| compound | symmetry | method | result |
|---|---|---|---|
| ZrAs2 | P4/nmm | DFT (r2SCAN) | unit cell volume (6 atoms) 115.7 Å³ |
| copper gallium germanide Cu4GaGe3 | R3 | DFT (PBEsol) | unit cell volume (hexagonal axes) 344.1 Å³; number of formula units Z 3 |
| Ti6Co7 | R-3m | DFT (PBEsol) | unit cell volume (hexagonal axes, 39 atoms) 486.4 Å³; volume per atom 12.47 Å³ |
| nickel trialuminide (NiAl3) | Pmmm | DFT (r2SCAN) | unit cell volume 54.97 Å³; number of formula units Z 1; volume per atom 13.74 Å³ |
| rock-salt magnesium telluride | - | DFT (PBEsol) | unit cell volume 205.8 Å³; number of atoms in the cell 8; volume per atom 25.73 Å³ |
| BiAsO4 | I41/a | r²SCAN+rVV10 | unit cell volume (Z = 4) 301.2 Å³ |
| strontium yttrium copper sulfide SrYCuS3 | Cmcm | DFT (PBEsol) | unit cell volume 502.1 Å³; number of atoms in the cell 24; volume per atom 20.92 Å³ |
| gallium vanadium oxide Ga2V4O9 | P-3c1 | DFT (r2SCAN) | unit cell volume 297.9 Å³; number of atoms in the cell 30 |
| In2AlN3 | P3m1 | PET-OMAD-S (machine-learned potential) | unit cell volume (Z = 1) 82.70 Å³ |
| intermetallic Zr4Cu3Ni5Sn4 | P-43m | DFT (PBEsol) | unit cell volume (Z = 1) 247.0 Å³ |
| Ba3Fe2Sc2Si2O5 | I4/mmm | DFT (r2SCAN) | unit cell volume 489.2 Å³; number of formula units Z 2; volume per atom 17.47 Å³ |
| BaSrBiAt | R3m | r²SCAN+rVV10 | unit cell volume (hexagonal axes) 534.5 Å³; number of formula units Z 3 |
| intermetallic Ti4MoCo | Cmmm | hybrid DFT (HSE06) | unit cell volume (12 atoms) 181.1 Å³ |
| Sn2Si3C4Ge | R3m | DFT (PBEsol) | unit cell volume (hexagonal axes) 431.7 Å³; number of formula units Z 3 |
| protactinium palladium silicide Pa3Pd2Si4 | C2/m | DFT (r2SCAN) | unit cell volume 345.8 Å³; number of formula units Z 2 |
| SrLaAu3 | Cmcm | DFT (PBEsol) | unit cell volume (20 atoms) 516.5 Å³; volume per atom 25.83 Å³ |